crystal; symmetry; theory; calculated band gap [eV]
HfTiTe₄; P2/m, monoclinic; HSE12s; 0.00